DFT results

| crystal | symmetry | functional | result |
|---|---|---|---|
| Sc4Pd5In | No. 123 | HSE06 | E_f -1.00 eV atom⁻¹ |
| ErCu3O2(SeO3)2Cl francisite | - | r2SCAN | mass-specific isochoric heat capacity at 298 K 0.431 kJ/(kg K) |